r²SCAN+U run on LaNiO6Te in C2 finished: average Bader charge of La = 2.32 e, average Bader charge of Ni = 1.49 e, average Bader charge of Te = 3.43 e, average Bader charge of O = -1.21 e